DFT-r2SCAN run on MoGe3P5 (space group P-1, #2) finished: conventional cell volume (Z = 2) = 327.4 Å³
DFT (LDA) run on hafnium tantalum carbide Hf2TaC3 (space group P-3m1, #164) finished: conventional cell volume = 69.24 Å³, number of formula units Z = 1
DFT-r2SCAN run on Lu2Fe2Ge2C (space group C2/m) finished: conventional cell volume (14 atoms) = 220.2 Å³
DFT-r2SCAN run on magnesium mercury cadmium sulfide Mg4HgCd4S9 (space group P3m1, #156) finished: conventional cell volume = 436.7 Å³, number of formula units Z = 1, volume per atom = 24.26 Å³
PET-OMat-S (machine-learned potential) run on intermetallic Ti5Mo (space group Cmmm, #65) finished: conventional cell volume (12 atoms) = 203.4 Å³
r2SCAN+rVV10 run on MoCs2TeF12 (space group P1, #1) finished: conventional cell volume (Z = 1) = 279.5 Å³
DFT-r2SCAN run on hexavanadium tridecaoxide (space group Fmmm, #69) finished: conventional cell volume (Z = 4) = 859.6 Å³
DFT-r2SCAN run on B2 AuMg finished: conventional cell volume (2 atoms) = 35.00 Å³
GFN1-xTB (tight binding) run on PbSi2N4 (space group Cc, #9) finished: conventional cell volume (Z = 4) = 346.4 Å³
SevenNet-l3i5 (machine-learned potential) run on ZnRh2O4 (space group Fd-3m) finished: conventional cell volume = 647.6 Å³, number of atoms in the cell = 56
DFT-HSE06 run on RbCsTe (space group P4/nmm) finished: conventional cell volume = 310.4 Å³, number of atoms in the cell = 6, volume per atom = 51.73 Å³
HSE12s run on niobium cobalt silicide NbCoSi2 (space group P4/nmm, #129) finished: conventional cell volume (Z = 2) = 106.9 Å³